Compound  Symmetry  Method  Remark  Result
ScHfNb2C4  R3m  DFT (r2SCAN)  -  conventional cell volume (hexagonal axes) 284.4 Å³; number of formula units Z 3
BaEu₄Cd  P4/mmm, tetragonal  DFT (PBEsol)  -  conventional cell volume (Z = 1) 224.7 Å³
Zr₃S₂Se₂Te₂  C2/m, monoclinic  rev-vdW-DF2  -  conventional cell volume (18 atoms) 481.1 Å³
Fe₅S₄  I4/m, tetragonal  PET-OMat-S (machine-learned potential)  doubtful: it relaxed to a cell whose proportions differ from the given one's by over 8%  conventional cell volume 236.4 Å³; number of atoms in the cell 18
MgMn₂Rh₂P₄  P2₁/m, monoclinic  r2SCAN+rVV10  -  conventional cell volume 272.5 Å³; number of atoms in the cell 18; volume per atom 15.14 Å³
ordered Cd₀.₅Zn₀.₅S₀.₇₅Se₀.₂₅  Pm, monoclinic  DFT (PBEsol)  -  conventional cell volume 180.9 Å³; number of atoms in the cell 8
SnBi₂ZrO₆  R3, rhombohedral  MACE-MPA-0 (machine-learned potential)  -  conventional cell volume (hexagonal axes) 490.8 Å³; number of formula units Z 3; volume per atom 16.36 Å³
Mg₂Cd₂SSe₂Te  Amm2, orthorhombic  DFT (PBEsol)  -  conventional cell volume 442.2 Å³; number of formula units Z 2
ordered Mg₀.₅Cd₀.₅Se₀.₅Te₀.₅  R3m, rhombohedral  WC  -  conventional cell volume (hexagonal axes, 12 atoms) 361.3 Å³; volume per atom 30.11 Å³
CrReO5  P4/n  DFT (r2SCAN)  -  conventional cell volume 172.9 Å³; number of formula units Z 2
HfZrAs4  Pmn21  DFT-LDA  -  conventional cell volume 216.6 Å³; number of atoms in the cell 12
In₂Al₃B₃N₈  Pm, monoclinic  PET-OMAD-S (machine-learned potential)  -  conventional cell volume (16 atoms) 154.4 Å³; volume per atom 9.649 Å³
HfIr₂Si₂  I4/mmm, tetragonal  DFT-LDA  -  conventional cell volume 150.2 Å³; number of atoms in the cell 10
Sr₂GaSbO₆  I4/m, tetragonal  DFT (r2SCAN)  -  conventional cell volume 243.9 Å³; number of formula units Z 2
InAl₄N₂As₃  I4̄m2, tetragonal  PET-OMAD-S (machine-learned potential)  -  conventional cell volume 354.1 Å³; number of formula units Z 2
theta-Al2O3  C2/m  r2SCAN+rVV10  -  conventional cell volume (Z = 4) 186.3 Å³; volume per atom 9.315 Å³
BaMnF₄  Cmc2₁, orthorhombic  r2SCAN+U  -  conventional cell volume 382.3 Å³; number of formula units Z 4
diamond cubic Si  -  SCC-DFTB (tight binding)  -  conventional cell volume 162.7 Å³; number of atoms in the cell 8; volume per atom 20.34 Å³
WSiC₂  R3m, rhombohedral  PW91  -  conventional cell volume (hexagonal axes, 12 atoms) 141.1 Å³; volume per atom 11.76 Å³
IrAuS4  P2/m  DFT (r2SCAN)  -  conventional cell volume (Z = 1) 113.7 Å³
RbCu3S2  C2/m  DFT (PBEsol)  -  conventional cell volume 430.2 Å³; number of formula units Z 4; volume per atom 17.93 Å³
KTbCu2F8  I422  DFT (r2SCAN)  -  conventional cell volume 327.4 Å³; number of atoms in the cell 24; volume per atom 13.64 Å³
NbGeSe  P4/nmm, tetragonal  optPBE-vdW  doubtful: the cells may differ in a second way, such as a distortion that only some of them made, so their differences needn't come from the stated change  conventional cell volume 110.2 Å³; number of atoms in the cell 6
NbWSn₂S₈  Pmm2, orthorhombic  PBE+D3(BJ)  -  conventional cell volume 247.6 Å³; number of formula units Z 1